Q: What does r²SCAN+U give for orthorhombic Bi1 Mn1 O5 Ti1 [Pbam, no. 55] (temperature: 300) (remark: without scattering by spins)?
A: The lattice thermal conductivity along the most conductive direction at room temperature (BTE, r2SCAN+U) is 3.17 W m⁻¹ K⁻¹, the orientation-averaged κ_ph at room temperature with all elements monoisotopic (Boltzmann transport, r2SCAN with a Hubbard U correction) is 2.72 W m⁻¹ K⁻¹, the r2SCAN+U phonon thermal conductivity in the a direction at room temperature from Boltzmann transport theory is 2.29 W m⁻¹ K⁻¹, the b-axis lattice thermal conductivity κ_l at room temperature from Boltzmann transport theory at the r²SCAN+U level is 2.68 W m⁻¹ K⁻¹ and the c-axis lattice thermal conductivity at room temperature from the Boltzmann transport equation with r2SCAN+U is 3.17 W m⁻¹ K⁻¹.